DFT results

Formula, Space group, Functional, Remark, Result
Zr2PtGe2, #127, PET-OMat-S (machine-learned potential), -, conventional cell volume (10 atoms) 180.1 Å³; volume per atom 18.01 Å³
CrZr2AsSe4, #156, r²SCAN+rVV10, -, conventional cell volume 370.4 Å³; number of formula units Z 2
RbNa2As, #225, AM05, -, conventional cell volume 428.4 Å³; number of formula units Z 4
ordered Ga0.2Al0.8Sb, #82, r2SCAN, -, conventional cell volume (20 atoms) 586.8 Å³
Pt10PbGeP2, #139, PET-OMat-S (machine-learned potential), -, conventional cell volume (Z = 2) 455.3 Å³
IrIn4, #229, HSEsol, -, conventional cell volume (10 atoms) 234.9 Å³
ordered Ge1.5Si1.5N4, #6, r2SCAN, -, conventional cell volume 158.9 Å³; number of atoms in the cell 14
Ti3Cu4Si2, #189, r2SCAN, -, conventional cell volume (9 atoms) 121.5 Å³; volume per atom 13.50 Å³
ordered PbZnS0.5Se1.5, #6, r2SCAN, -, conventional cell volume (8 atoms) 212.4 Å³
NiAu4, #87, r2SCAN, -, conventional cell volume (10 atoms) 161.5 Å³
Mn4Al3GaGe4, I4mm, PBEsol, -, conventional cell volume (24 atoms) 345.2 Å³
MgCuP, #129, PET-OMAD-S (machine-learned potential), -, conventional cell volume 88.51 Å³; number of atoms in the cell 6
WMoN2, Pnnm, PBE, "doubtful: the cells may differ in a second way, such as a distortion that only some of them made, so their differences needn't come from the stated change", conventional cell volume 81.08 Å³; number of formula units Z 2
Ru3Cu, Pmm2, PET-OMAD-S (machine-learned potential), -, conventional cell volume (Z = 1) 51.79 Å³; volume per atom 12.95 Å³
HfZr5C5, #12, r2SCAN, -, conventional cell volume (22 atoms) 311.5 Å³; volume per atom 14.16 Å³
W2MoO9, Cmmm, PET-MAD-S 1.6 (machine-learned potential), -, conventional cell volume 357.5 Å³; number of formula units Z 2